Computed values

formula & symmetry & theory & result \\
\hline
orthorhombic Mo3NbTaTi & No. 35 & PBEsol & unit cell volume 193.4 Å³; number of formula units Z 2; volume per atom 16.12 Å³ \\
GaAlP2 & P3m1 & PBEsol & volume of the unit cell 82.32 Å³; number of formula units Z 1; volume per atom 20.58 Å³ \\
Zn2PCl & P3m1 & PBEsol+D3(BJ) & unit cell volume 82.40 Å³; number of formula units Z 1 \\
beta-trisilicon tetranitride & No. 176 & PBE & volume of the unit cell (Z = 2) 148.7 Å³; volume per atom 10.62 Å³ \\